When MoSeTe in P-3m1 is calculated with PBEsol+DMFT, the largest lasting moment of a d shell in the paramagnet is 0.000 μB and the largest instantaneous moment of a d shell is 1.772 μB.
We ran PBEsol+DMFT on TaMnGe in P-62m and found that its largest lasting moment of a d shell in the paramagnet is 1.058 μB, its largest instantaneous moment of a d shell is 2.214 μB and its mass enhancement of the quasiparticles is 2.356.
We ran PBEsol+DMFT on FeNiSb2Zr4 in Pm (on the lattice of Zr4FeNiAs2) and found that its largest lasting moment of a d shell in the paramagnet is 0.281 μB, its largest instantaneous moment of a d shell is 1.756 μB and its mass enhancement of the quasiparticles is 1.133.
When an Ir-on-Pt substitution (next to 1 Al, 7 Ni and 4 Pt) in AlNi5Pt6 in C2/m (16.7% Ir) is calculated with PBEsol+DMFT, the largest lasting moment of a d shell in the paramagnet is 0.342 μB and the largest instantaneous moment of a d shell is 1.072 μB.
When a N-on-O substitution (site 3 of 4) in dolerophanite (Cu2O5S) (1 in 20) is calculated with PBEsol+DMFT, the largest lasting moment of a d shell in the paramagnet is 0.960 μB and the largest instantaneous moment of a d shell is 1.065 μB.
We ran PBEsol+DMFT on CaS3V in Cmc2_1 and found that its largest lasting moment of a d shell in the paramagnet is 0.673 μB, its largest instantaneous moment of a d shell is 1.836 μB and its mass enhancement of the quasiparticles is 1.703.
When GaNiPtRh(1 1 0) in F-43m (6.3 Å film) is calculated with PBEsol+DMFT, the largest lasting moment of a d shell in the paramagnet is 0.739 μB and the largest instantaneous moment of a d shell is 1.193 μB.
We ran PBEsol+DMFT on MnB2 in P6/mmm (remark: not the ground state) and found that its largest lasting moment of a d shell in the paramagnet is 1.513 μB and its largest instantaneous moment of a d shell is 2.298 μB.
We ran PBEsol+DMFT on Co4Mn3Pt in R3m and found that its largest lasting moment of a d shell in the paramagnet is 2.041 μB, its largest instantaneous moment of a d shell is 2.777 μB and its mass enhancement of the quasiparticles is 2.352.
When FePd6Zn5 in C2/m is calculated with PBEsol+DMFT, the largest lasting moment of a d shell in the paramagnet is 2.766 μB and the largest instantaneous moment of a d shell is 2.863 μB.
When MgSe4V2 in C2/m is calculated with PBEsol+DMFT, the largest lasting moment of a d shell in the paramagnet is 0.993 μB, the largest instantaneous moment of a d shell is 2.059 μB and the mass enhancement of the quasiparticles is 2.204.
We ran PBEsol+DMFT on corundum-type chromia (remark: not the ground state) and found that its largest lasting moment of a d shell in the paramagnet is 2.907 μB and its largest instantaneous moment of a d shell is 3.053 μB.
When Bi2O6Ru in C2/m (+0.8% biaxial strain in the (100) plane) is calculated with PBEsol+DMFT, the largest lasting moment of a d shell in the paramagnet is 0.283 μB, the largest instantaneous moment of a d shell is 1.683 μB and the mass enhancement of the quasiparticles is 1.234.
When Hf2NbSi in P4/mmm is calculated with PBEsol+DMFT, the largest lasting moment of a d shell in the paramagnet is 0.150 μB, the largest instantaneous moment of a d shell is 1.724 μB and the mass enhancement of the quasiparticles is 1.054.
We ran PBEsol+DMFT on CaO8Pd4 in R-3m and found that its largest lasting moment of a d shell in the paramagnet is 1.582 μB and its largest instantaneous moment of a d shell is 1.689 μB.
When the (110) surface of PdNi3 in P4/mmm (3.6 Å film) is calculated with PBEsol+DMFT, the largest lasting moment of a d shell in the paramagnet is 0.773 μB, the largest instantaneous moment of a d shell is 1.042 μB and the mass enhancement of the quasiparticles is 7.121.
When Ba4HfO12RuSn2 in R-3m is calculated with PBEsol+DMFT, the largest lasting moment of a d shell in the paramagnet is 1.700 μB and the largest instantaneous moment of a d shell is 2.051 μB.
When ScRuCo2C in P4/mmm (+1% biaxial strain in the (001) plane) is calculated with PBEsol+DMFT, the largest lasting moment of a d shell in the paramagnet is 0.367 μB, the largest instantaneous moment of a d shell is 1.488 μB and the mass enhancement of the quasiparticles is 1.734.
We ran PBEsol+DMFT on Ti2MnFe in Pm-3m and found that its largest lasting moment of a d shell in the paramagnet is 0.474 μB, its largest instantaneous moment of a d shell is 1.935 μB and its mass enhancement of the quasiparticles is 1.389.
We ran PBEsol+DMFT on Co6Hf2Sc3Ta in Cmmm and found that its largest lasting moment of a d shell in the paramagnet is 0.439 μB, its largest instantaneous moment of a d shell is 1.482 μB and its mass enhancement of the quasiparticles is 1.676.
When SnTaTi2 in P4/mmm is calculated with PBEsol+DMFT, the largest lasting moment of a d shell in the paramagnet is 0.099 μB, the largest instantaneous moment of a d shell is 1.638 μB and the mass enhancement of the quasiparticles is 1.121.
We ran PBEsol+DMFT on CrPdNi2 in F222 and found that its largest lasting moment of a d shell in the paramagnet is 3.011 μB and its largest instantaneous moment of a d shell is 3.425 μB.
When HfCo2Al in Fm-3m is calculated with PBEsol+DMFT, the largest lasting moment of a d shell in the paramagnet is 0.367 μB and the largest instantaneous moment of a d shell is 1.415 μB.
We ran PBEsol+DMFT on NiFe8Pt3 in P2/m and found that its largest lasting moment of a d shell in the paramagnet is 2.247 μB and its largest instantaneous moment of a d shell is 2.612 μB.